formula & space group & theory & result \\
\hline
intermetallic V6PtAl & Pm-3 & r²SCAN & C11 352 GPa; C44 86.7 GPa \\
Sn2AsTe & R-3m & r2SCAN+rVV10 & C11 86.4 GPa; C12 43.5 GPa; C13 47.1 GPa; C33 85.9 GPa; C44 28.7 GPa; C14 11.0 GPa \\
C14H14O2S2 & P-1 & r2SCAN+rVV10 & C24 -3.1 GPa; C25 3.6 GPa; C26 -3.2 GPa; C34 4.7 GPa; C35 3.0 GPa; C36 3.7 GPa \\
C4H12F2Ga2N2O8P2 & P-1 & r2SCAN+rVV10 & C11 69.6 GPa; C12 18.4 GPa; C13 35.2 GPa; C22 125 GPa; C23 24.0 GPa; C33 71.5 GPa \\